Within r²SCAN+rVV10, UO2(OH)2·H2O in Cm is found to have a calculated smallest valence-to-conduction band separation at the same k-point of 2.74 eV. Within vdW-DF-cx, SrGe2Br6 in R3 is found to have a calculated ΔE (lowest direct gap − fundamental gap, free-standing 1L) of 0.12 eV, an ionisation energy of a free-standing layer of 6.20 eV, a vacuum level difference across the freestanding monolayer of 1.38 eV, a calculated band gap increase from bulk to freestanding monolayer of 1.08 eV and a net magnetic moment per unit area of a freestanding monolayer of 0 μB per nm². Within MACE-MPA-0 (machine-learned potential), V2TiWO8 in P2/m is found to have a G_Hill of 72.90 GPa and a VRH Young's modulus of 192.3 GPa. Within r²SCAN+U, LaCoAlCmO6 in P2_1 is found to have a largest atomic magnetic moment of 6.43 μ_B, a magnetisation μ_0M of 0.00 T and a lowest energy among non-FM spin configurations, referenced to FM of -6 meV per magnetic atom. Within r2SCAN meta-GGA, NbNaO3 in Fd-3m is found to have a calculated band gap E_g of 3.12 eV. In experiments on NbNaO3 (Pbcm), the band gap is 3.48 eV. 1T-WTe2 in P-3m1 was studied in r²SCAN+rVV10, where its calculated density equals 9.35 g cm⁻³, its ΔE vs. competing phases equals 240 meV atom⁻¹, its cohesive energy (E_coh) equals 4.34 eV per atom and its DOS at E_F equals 0.28 per eV per atom. In the lab, WTe2 (Pmn21) shows a density of 9.4 g/cm³. zircon-type LuAsO4 was studied in HSE06 hybrid DFT, where its E_form equals -2.46 eV per atom. Within rigid-ion Morse (force field), MgZnO2 in R-3m (+0.75% biaxial strain in the (0001) plane) is found to have a lowest zone-centre optic mode frequency (negative when imaginary) of 190.1 1/cm. CaBa2Li2CsF9 in P6_3/mmc was studied in r2SCAN meta-GGA, where its net magnetization equals 0.00 μB per atom. Within r2SCAN meta-GGA, Na2Ca2(O2)3 in I213 is found to have a calculated density of 3.11 g cm⁻³, a ΔE vs. competing phases of 95 meV atom⁻¹ and a cohesive energy (E_coh) of 4.04 eV per atom. Within r²SCAN+rVV10, PbTl4Te3 in R-3m is found to have a calculated density of 8.48 g cm⁻³, a ΔE vs. competing phases of 34 meV atom⁻¹ and a cohesive energy (E_coh) of 2.86 eV per atom. As measured, PbTl4Te3 (tetragonal, I4/mcm) has a density of 9.161 g/cm³ (calculated from measured lattice parameters, X-ray). ScCdKTe3 in Cmcm was studied in HSE06 hybrid DFT, where its calculated smallest valence-to-conduction band separation at the same k-point equals 1.83 eV. A 2D sheet of PtS2 in P-3m1 (1 layer) was studied in r²SCAN+rVV10 (remark: doubtful), where its m_h* (harmonic average over directions) equals 0.757 mₑ. Within DFT (PBEsol), 6H-SiC in P6_3mc (+2.4% biaxial strain in the (11-20) plane, other dimensions held) is found to have an average nearest-neighbor distance ⟨d_NN⟩ of 1.908 Å, a d_min(Si–first shell) of 1.907 Å and a d_max from Si to its first coordination shell of 1.936 Å. ordered Cs0.5K0.5CuO in Amm2 was studied in DD-r²SCANH with spin-orbit coupling, where its calculated band gap E_g equals 3.14 eV. Within r²SCAN+D4, As4O15P4 in R3 is found to have an E_form of -1.69 eV per atom. A 2D sheet of ordered In0.5Ga0.5S (on the lattice of InGaSe2) was studied in PET-OMat-S (machine-learned potential), where its lowest zone-centre optic mode frequency (negative when imaginary) equals 52.55 1/cm. AuK2CsO2 in Pnnm (temperature: 300) was studied in r2SCAN meta-GGA, where its highest principal lattice thermal conductivity (LTC) at 300 K from an r2SCAN phonon BTE calculation equals 0.90 W m-1 K-1, its r2SCAN BTE phonon thermal conductivity κ_ph in the direction of poorest heat conduction at 300 K equals 0.77 W m-1 K-1, its ratio of largest to smallest principal lattice thermal conductivity at 300 K from the phonon Boltzmann equation at the r²SCAN level equals 1.17, its κ_L (avg., isotopically pure, 300 K, r2SCAN-BTE) equals 0.82 W m-1 K-1, its r2SCAN coherence fraction κ_C/(κ_P + κ_C) at 300 K equals 22 % and its four-phonon scattering fraction for heat-carrying modes at 300 K from the Boltzmann transport equation with r2SCAN equals 18 %. ordered Mg0.5Cd0.5 in Pmma was studied in DFT-LDA, where its calculated band gap E_g equals 0.00 eV. ScMgRhPt in P42/mmc was studied in r2SCAN meta-GGA, where its plasma energy ħω_p (r2SCAN) equals 4.68 eV, its 300 K resistivity of 8-nm-wide square nanowires calculated with the r²SCAN functional equals 8.2 μΩ-cm, its phonon-limited resistivity at 77 K from the Ziman formula (r2SCAN) equals 1.26 μΩ-cm, its phonon-limited temperature coefficient of resistivity α (r2SCAN, 300 K) equals 0.36 % per K, its electron momentum relaxation time at 300 K (Drude model) equals 29.0 fs and its r2SCAN electrical resistivity anisotropy ratio (max/min) equals 1.77. Within DFT (PBEsol), BeZn2S3 in P3m1 is found to have a static relative permittivity of 8.6. rock-salt RbF in Fm-3m was studied in DFT (PBE) (remark: doubtful), where its m_h* (harmonic average over directions) equals 3.260 mₑ. The (0 1 0) surface of orthorhombic InS (16.0 Å film) was studied in DFT (PBEsol), where its work function Φ equals 4.36 eV. ZnIn2 in Fm-3m was studied in DFT (PBEsol) (remark: without LO-TO splitting), where its ω_max(Γ) equals 138 1/cm.